Simulation summary

## SnGeS2 in R-3m
MACE-MPA-0 (machine-learned potential) results
volume of the unit cell (hexagonal axes): 270.8 Å³
number of formula units Z: 3

## tetragonal Cs$_{2}$Tl$_{3}$Mg$_{2}$F$_{9}$ in I4/mmm, no. 139
r²SCAN+rVV10 results
volume of the unit cell: 561.6 Å³
number of formula units Z: 2
volume per atom: 17.55 Å³